Simulation summary

Within DFT-r2SCAN, monoclinic Y5NbN6 (C2/m) is found to have a distance to the convex hull of 45 meV atom⁻¹, an E_coh per atom of 6.46 eV/atom, an electronic density of states at the Fermi level N(E_F) of 0.23 per eV per atom, a bare linear specific-heat coefficient γ_b of 6.6 mJ/(mol K²) and a ρ of 6.28 g cm⁻³.